compound, space group, system, functional, electronic specific heat coefficient Cel/T [mJ/(mol K²)]
YLuTi2O6, P-3m1, -, PBEsol+DMFT, 39.81
Fe2WCSn, "P4/mmm, no. 123", "biaxially strained by +2% in the (001) plane, cell otherwise fixed", PBEsol+DMFT, 130.15
Mn3As, "Pm-3n, no. 223", -, PBEsol+DMFT, 50.48
Os2W5CrS8, "P1, no. 1", -, PBEsol+DMFT, 16.77
Ni5Co, "P2/m, no. 10", "(001) slab, 12.0-Å-thick slab", PBEsol+DMFT, 153.48
LaCo2Ge2, I4/mmm, -, PBEsol+DMFT, 13.005
W3TiS6Se2, "R-3m, no. 166", -, PBEsol+DMFT, 15.46
SnCoNi2, "F-43m, no. 216", -, PBEsol+DMFT, 14.160